Ti6V7 [#166] | PBEsol | DOS near E_F (about ±0.4 eV): 1.801 states/eV per atom
ScHfPt4Al2 [#187], niobium replacing hafnium (NbHf), 1/4 substitution | SOGGA | DOS near E_F (about ±0.4 eV): 0.491 states/eV per atom
Mn3N2 [P4/mmm], Ge substituting for Mn (5-fold site), 1 in 24 | r²SCAN+rVV10 | DOS near E_F (about ±0.4 eV): 0.332 states/eV per atom | DOS spin polarization near E_F: -3.00 % | total magnetic moment per cell: 3.068 μ_B | largest on-site spin moment: 3.750 μ_B
SnNi2Se3 [#164] | LDA | DOS near E_F (about ±0.4 eV): 0.550 states/eV per atom
TaV2Mo2Si10 [#139] | r2SCAN | DOS near E_F (about ±0.4 eV): 0.269 states/eV per atom
ordered Mg0.5Zn0.5Ni2 [#216] | HSE06 | DOS near E_F (about ±0.4 eV): 0.630 states/eV per atom
WTiSe3Te [#156], under biaxial strain of -1.5% in the (0001) plane | optB88-vdW | DOS near E_F (about ±0.4 eV): 0.449 states/eV per atom
Hf2S [#164] | r²SCAN+SOC | DOS near E_F (about ±0.4 eV): 0.274 states/eV per atom
ScTiAu2 [#10], SL with (m, n) = (2, 2) | r2SCAN | DOS near E_F (about ±0.4 eV): 0.700 states/eV per atom | DOS spin polarization near E_F: 15.16 % | modulus of rigidity (Hill average): 27.89 GPa | VRH Young's modulus: 77.94 GPa | largest on-site spin moment: 0.922 μ_B | VRH Poisson's ratio: 0.397
Lu6Al2CO [P4/mmm], 1 + 1 superlattice | MS2 | DOS near E_F (about ±0.4 eV): 0.466 states/eV per atom
Fe2Pd6Au [Fmmm], no spin | LDA | DOS near E_F (about ±0.4 eV): 1.804 states/eV per atom
ordered SrPd2P0.5As1.5 [#115] | PBEsol | DOS near E_F (about ±0.4 eV): 0.491 states/eV per atom